formula  symmetry  functional  result
CaSc2Se3  Immm  r²SCAN  field gradient Vzz (Ca) -1.02 ×10²¹ V/m²; field gradient's asymmetry (Ca) 0.25; quadrupole coupling size (Ca) 1.00 MHz; highest NQR line (Ca) 0.214 MHz; field gradient Vzz (Sc) 1.21 ×10²¹ V/m²; field gradient's asymmetry (Sc) 0.19
LaAg$_{2}$GaSn  No. 129  r²SCAN  field gradient Vzz (La) 5.15 ×10²¹ V/m²; field gradient's asymmetry (La) 0.00; quadrupole coupling size (La) 25.6 MHz; highest NQR line (La) 5.49 MHz; field gradient Vzz (Ga) -4.99 ×10²¹ V/m²; field gradient's asymmetry (Ga) 0.00
CaTi$_{4}$S$_{8}$  No. 166  r²SCAN  field gradient Vzz (Ca) -0.05 ×10²¹ V/m²; field gradient's asymmetry (Ca) 0.00; quadrupole coupling size (Ca) 0.048 MHz; highest NQR line (Ca) 0.010 MHz
Rb$_{3}$Tl$_{2}$Cl$_{3}$F$_{2}$  No. 139  r2SCAN+rVV10  field gradient Vzz (Tl) -0.40 ×10²¹ V/m²; field gradient's asymmetry (Tl) 0.00; field gradient Vzz (F) -1.49 ×10²¹ V/m²; field gradient's asymmetry (F) 0.00
CoIr$_{3}$  No. 12  r²SCAN  field gradient Vzz (Co) -3.22 ×10²¹ V/m²; quadrupole coupling size (Co) 32.7 MHz; highest NQR line (Co) 7.01 MHz
La$_{2}$YMg$_{5}$  No. 139  r²SCAN  field gradient Vzz (La) -8.50 ×10²¹ V/m²; field gradient's asymmetry (La) 0.00; quadrupole coupling size (La) 42.3 MHz; highest NQR line (La) 9.07 MHz; field gradient Vzz (Y) -1.07 ×10²¹ V/m²; field gradient's asymmetry (Y) 0.00
La$_{4}$Ni$_{3}$Al$_{16}$  No. 123  r²SCAN  field gradient Vzz (La) -4.24 ×10²¹ V/m²; field gradient's asymmetry (La) 0.47; quadrupole coupling size (La) 21.1 MHz; highest NQR line (La) 4.42 MHz
Mg4CuIn  C2/c  r²SCAN  field gradient Vzz (Cu) -3.00 ×10²¹ V/m²; field gradient's asymmetry (Cu) 0.87; quadrupole coupling size (Cu) 16.0 MHz; highest NQR line (Cu) 8.93 MHz; field gradient Vzz (In) 3.86 ×10²¹ V/m²; field gradient's asymmetry (In) 0.40
K$_{2}$In$_{2}$Te$_{3}$  No. 12  r2SCAN+rVV10  field gradient Vzz (In) -11.1 ×10²¹ V/m²; field gradient's asymmetry (In) 0.01; quadrupole coupling size (In) 208 MHz; highest NQR line (In) 34.6 MHz
KAgMnCl$_{4}$  No. 11  r2SCAN+U+rVV10  field gradient Vzz (K) -1.05 ×10²¹ V/m²; field gradient's asymmetry (K) 0.42; quadrupole coupling size (K) 1.53 MHz; highest NQR line (K) 0.790 MHz; field gradient Vzz (Ag) -6.37 ×10²¹ V/m²; field gradient's asymmetry (Ag) 0.77
Ba$_{3}$InRuIrO$_{9}$  No. 186  r²SCAN  field gradient Vzz (In) 1.01 ×10²¹ V/m²; field gradient's asymmetry (In) 0.05; quadrupole coupling size (In) 18.8 MHz; highest NQR line (In) 3.13 MHz; field gradient Vzz (Ru) 2.43 ×10²¹ V/m²
Mg2AgAu4Al  R-3m  r²SCAN  field gradient Vzz (Mg) 0.31 ×10²¹ V/m²; field gradient's asymmetry (Mg) 0.00; quadrupole coupling size (Mg) 1.51 MHz; highest NQR line (Mg) 0.453 MHz; field gradient Vzz (Ag) -0.49 ×10²¹ V/m²; field gradient's asymmetry (Ag) 0.00
MgAu$_{7}$Ga$_{2}$Bi$_{2}$  No. 12  r²SCAN  field gradient Vzz (Mg) 0.23 ×10²¹ V/m²; field gradient's asymmetry (Mg) 0.02; quadrupole coupling size (Mg) 1.11 MHz; highest NQR line (Mg) 0.334 MHz; field gradient Vzz (Ga) -6.82 ×10²¹ V/m²; field gradient's asymmetry (Ga) 0.16
NbBS  No. 164  r2SCAN+rVV10  field gradient Vzz (Nb) -3.91 ×10²¹ V/m²; field gradient's asymmetry (Nb) 0.00; quadrupole coupling size (Nb) 30.2 MHz; highest NQR line (Nb) 5.04 MHz; field gradient Vzz (B) -0.26 ×10²¹ V/m²; field gradient's asymmetry (B) 0.00
Nb$_{4}$Rh$_{5}$In  No. 123  r²SCAN  field gradient Vzz (In) -3.32 ×10²¹ V/m²; field gradient's asymmetry (In) 0.00; quadrupole coupling size (In) 61.9 MHz; highest NQR line (In) 10.3 MHz
YAu$_{9}$Zn$_{3}$  No. 12  r²SCAN  field gradient Vzz (Y) 1.34 ×10²¹ V/m²; field gradient's asymmetry (Y) 0.49
BaRuAs  P4/nmm  r2SCAN+rVV10  field gradient Vzz (Ba) -11.6 ×10²¹ V/m²; field gradient's asymmetry (Ba) 0.00; quadrupole coupling size (Ba) 66.1 MHz; highest NQR line (Ba) 33.1 MHz; field gradient Vzz (Ru) 3.31 ×10²¹ V/m²; field gradient's asymmetry (Ru) 0.00
HfBi$_{4}$  No. 124  r2SCAN+rVV10  field gradient Vzz (Hf) -17.4 ×10²¹ V/m²; field gradient's asymmetry (Hf) 0.00; quadrupole coupling size (Hf) 1422 MHz; highest NQR line (Hf) 305 MHz; field gradient Vzz (Bi) -76.5 ×10²¹ V/m²; field gradient's asymmetry (Bi) 0.47
ZrIr$_{5}$  No. 65  r²SCAN  field gradient Vzz (Zr) 2.19 ×10²¹ V/m²; field gradient's asymmetry (Zr) 0.04; quadrupole coupling size (Zr) 9.31 MHz; highest NQR line (Zr) 2.79 MHz
Sr$_{2}$Mg$_{4}$Ag$_{3}$Zn  No. 115  r²SCAN  field gradient Vzz (Sr) 1.22 ×10²¹ V/m²; field gradient's asymmetry (Sr) 0.28; quadrupole coupling size (Sr) 9.02 MHz; highest NQR line (Sr) 1.49 MHz; field gradient Vzz (Zn) 0.62 ×10²¹ V/m²; field gradient's asymmetry (Zn) 0.00
Ca$_{2}$Ni$_{3}$RhSn$_{4}$  No. 115  r²SCAN  field gradient Vzz (Ca) 0.53 ×10²¹ V/m²; field gradient's asymmetry (Ca) 0.50; quadrupole coupling size (Ca) 0.525 MHz; highest NQR line (Ca) 0.109 MHz; field gradient Vzz (Rh) -1.48 ×10²¹ V/m²; field gradient's asymmetry (Rh) 0.00
Sc$_{3}$MgCu$_{2}$  No. 123  r²SCAN  field gradient Vzz (Mg) -0.52 ×10²¹ V/m²; field gradient's asymmetry (Mg) 0.00; quadrupole coupling size (Mg) 2.52 MHz; highest NQR line (Mg) 0.757 MHz; field gradient Vzz (Cu) 0.32 ×10²¹ V/m²; field gradient's asymmetry (Cu) 0.00
Na$_{2}$Rh$_{3}$O$_{6}$  No. 12  r²SCAN  field gradient Vzz (Na) -0.48 ×10²¹ V/m²; field gradient's asymmetry (Na) 0.14; quadrupole coupling size (Na) 1.21 MHz; highest NQR line (Na) 0.607 MHz
NbCoNiRh  No. 47  r²SCAN  field gradient Vzz (Nb) 0.78 ×10²¹ V/m²; field gradient's asymmetry (Nb) 0.48; quadrupole coupling size (Nb) 6.03 MHz; highest NQR line (Nb) 0.985 MHz; field gradient Vzz (Co) 3.34 ×10²¹ V/m²; field gradient's asymmetry (Co) 0.52
SrPd$_{3}$Si  No. 129  r²SCAN  field gradient Vzz (Sr) 0.68 ×10²¹ V/m²; field gradient's asymmetry (Sr) 0.00; quadrupole coupling size (Sr) 5.02 MHz; highest NQR line (Sr) 0.836 MHz; field gradient Vzz (Si) -3.10 ×10²¹ V/m²; field gradient's asymmetry (Si) 0.00
TlAuI$_{2}$Cl$_{2}$  No. 15  r2SCAN+rVV10  field gradient Vzz (Tl) -5.21 ×10²¹ V/m²; field gradient's asymmetry (Tl) 0.76; field gradient Vzz (I) 81.0 ×10²¹ V/m²; field gradient's asymmetry (I) 0.17; quadrupole coupling size (I) 1348 MHz; highest NQR line (I) 402 MHz
BaAgAl$_{2}$  No. 63  r²SCAN  field gradient Vzz (Ba) 13.0 ×10²¹ V/m²; field gradient's asymmetry (Ba) 0.66; quadrupole coupling size (Ba) 74.1 MHz; highest NQR line (Ba) 39.6 MHz; field gradient Vzz (Ag) 7.45 ×10²¹ V/m²; field gradient's asymmetry (Ag) 0.49
Tl$_{6}$SCl$_{4}$  No. 128  r2SCAN+rVV10  field gradient Vzz (S) 1.15 ×10²¹ V/m²; field gradient's asymmetry (S) 0.00; quadrupole coupling size (S) 1.93 MHz; highest NQR line (S) 0.967 MHz; field gradient Vzz (Cl) -0.98 ×10²¹ V/m²; field gradient's asymmetry (Cl) 0.88
SrWNiP$_{2}$  No. 119  r²SCAN  field gradient Vzz (Ni) 1.64 ×10²¹ V/m²; field gradient's asymmetry (Ni) 0.00; quadrupole coupling size (Ni) 6.43 MHz; highest NQR line (Ni) 3.22 MHz; field gradient Vzz (P) 4.44 ×10²¹ V/m²; field gradient's asymmetry (P) 0.32
YNi$_{9}$Si$_{3}$  No. 12  r²SCAN  field gradient Vzz (Y) -1.86 ×10²¹ V/m²; field gradient's asymmetry (Y) 0.32
C$_{16}$H$_{10}$F$_{10}$KNO  No. 2  r2SCAN+rVV10  field gradient Vzz (K) 1.86 ×10²¹ V/m²; field gradient's asymmetry (K) 0.54; quadrupole coupling size (K) 2.71 MHz; highest NQR line (K) 1.42 MHz; field gradient Vzz (O) -18.5 ×10²¹ V/m²; field gradient's asymmetry (O) 0.84
La$_{2}$V$_{2}$N$_{3}$  No. 12  r²SCAN  field gradient Vzz (La) -16.5 ×10²¹ V/m²; field gradient's asymmetry (La) 0.54; quadrupole coupling size (La) 82.2 MHz; highest NQR line (La) 17.1 MHz; field gradient Vzz (V) -6.37 ×10²¹ V/m²; field gradient's asymmetry (V) 0.67